DFT (r2SCAN) gives monoclinic Co4ZnGa11 (space group P2/m, monoclinic) (remark: metallic, and in good metals electrons carry most of the heat) a K/μ of 1.71, a speed of longitudinal sound waves of 5.29 km s⁻¹, a shear wave velocity of 3.03 km s⁻¹, a Debye-averaged speed of sound of 3.37 km s⁻¹, a Debye temperature TD of 405 K and an amorphous limit of the lattice thermal conductivity of 1.0 W m⁻¹ K⁻¹. DFT (r2SCAN) predicts that tetragonal ErZnAsO (space group P4/nmm, tetragonal) has a frequency of the most intense IR-active phonon of 365 1/cm, an IIR of the strongest band of 1340 km/mol, an IR intensity summed over all modes of 2921 km/mol and a highest polar LO phonon frequency of 555 1/cm. DFT (r2SCAN) gives orthorhombic YTi4N6 (space group Cmcm, orthorhombic) a PDOS(EF) of yttrium 4d orbitals per eV per atom of Y of 0.054, a PDOS(EF) of titanium 3d orbitals per eV per atom of Ti of 0.35 and a PDOS(EF) of nitrogen 2p orbitals per eV per atom of N of 0.046. r2SCAN+rVV10 gives orthorhombic CsMn3AuTe4 (space group Ima2, orthorhombic) a bulk modulus K of 17 GPa. r2SCAN+rVV10 gives a tantalum(110)/S-terminated 211 MAX-structured Ti2SC(0001) stack a work of separation of 3.49 J/m², a min(W_sep, 2γ_metal) of 3.49 J/m², a contact angle of 77.2 ° and an interface distance d_int of 1.95 Å. DFT (r2SCAN) predicts that hexagonal LaFeCo3B (space group P6/mmm, hexagonal) has an imaginary part of the interband dielectric function at 3 eV of 17 and an imaginary part of the interband dielectric function at 5 eV of 8.4. DFT (r2SCAN) predicts that Mg3Rh2Au (space group P4/mmm) has a density of states at the Fermi level with spin-orbit coupling of 0.30 per eV per atom. revTPSS predicts that rhombohedral Y2IrNi3 (space group R-3m, rhombohedral) has an average volume per atom of 16 Å^3/atom. DFT (r2SCAN) gives orthorhombic Pd5Al3 (space group Pbam, orthorhombic) (evaluated at temperature T = 300 K) (remark: metallic, and in good metals electrons carry most of the heat; the lattice part leaves out scattering by electrons, so may be too high) a κel at 300 K from the Wiedemann–Franz relation of 33 W m⁻¹ K⁻¹, a lattice contribution to the thermal conductivity of 2.9 W m⁻¹ K⁻¹, a κ_lat without phonon-isotope scattering of 3.0 W m⁻¹ K⁻¹, a phonon thermal conductivity for a grain size of 100 nm of 2.4 W m⁻¹ K⁻¹, a lattice component of thermal diffusivity of 1.1 mm²/s, a CV of 2.70 MJ/(m³ K) and an anharmonic linewidth/frequency (heat-capacity-weighted, %) of 2.4. DFT (r2SCAN) gives orthorhombic K2PbF4 (space group Pbam, orthorhombic) a calculated minimum direct energy gap of 4.81 eV and a calculated band gap with SOC of 3.90 eV. r2SCAN + spin-orbit coupling predicts that holes in rhombohedral CaGe(BO3)2 (space group R-3, rhombohedral) has a highest power factor normalised by the relaxation time at 300 K of 24 ×10¹⁰ W/(m K² s), a highest power factor normalised by the relaxation time at 600 K of 31 ×10¹⁰ W/(m K² s) and a highest power factor normalised by the relaxation time at 900 K of 31 ×10¹⁰ W/(m K² s). DFT (r2SCAN) gives monoclinic Ba4AcIr3O12 (space group C2/m, monoclinic) an energy above the hull (EAH) of 1 meV atom⁻¹, an E_coh of 5.52 eV/atom, a density of 8.15 g/cm3 and a SOC-corrected formation energy of -2.178 eV/atom.